Compound  Space group  Functional  Remark  Magnetic moment per formula unit [μB]
Ge3TeCl4  C2  rev-vdW-DF2  -  0.00
hexagonal MoRu7  P-6m2, No. 187  r²SCAN  -  0.00
Co2Cu4AgPt  Pmm2  OFR2  another spin order may be lower  3.88
rhombohedral Ba3SrTe2Se2  R-3m, No. 166  r2SCAN+rVV10  -  0.00
hexagonal BN (boron nitride)  P63mc, No. 186  r2SCAN+rVV10  -  0.00
tetragonal Li2MnSiSe4  I-42m, No. 121  PBEsol  another spin order may be lower  5.00
orthorhombic TiTaZn  Cmme, No. 67  r²SCAN  -  0.00
triclinic ZrTi2NbO8  P-1, No. 2  PBE  another spin order may be lower  0.76
tetragonal Pt3RhO5  P42/m, No. 84  r²SCAN  the magnetic order is undecided  0.00
rhombohedral BeMoN2  R3m, No. 160  r2SCAN+rVV10  -  0.00
trigonal KAl(BO3)F  P321, No. 150  r²SCAN  -  0.00
Li2BiIO6  R-3  r²SCAN  -  0.00
orthorhombic ZrC2N4  Pca21, No. 29  r2SCAN+rVV10  -  0.00
rhombohedral Na12BiNb3O16  R3m, No. 160  r²SCAN  -  0.00
monoclinic H2CuSiO4  Pm, No. 6  PBE  another spin order may be lower  1.00
tetragonal BaNiO2  I-42d, No. 122  r2SCAN+U  -  0.00
tetragonal Mn2PtGe  P4/mmm, No. 123  r²SCAN  -  0.00
trigonal CoCu  P-3m1, No. 164  LDA+SOC  other calculations of this phase find no net moment  1.49
Bi4Te3S3  R3m  r2SCAN+rVV10  -  0.00
C49 hafnium digermanide  -  r²SCAN  -  0.00
orthorhombic Fe4S3F5  Cmcm, No. 63  HSE06  not the ground state  15.04
monoclinic Gd3Ni19B10  C2/m, No. 12  r²SCAN  -  21.38
CaIrO3-type NaCoF3  -  PBEsol  other calculations of this phase find no net moment  3.0
Ba2LaRhO6  C2/m  HSE06  -  2.0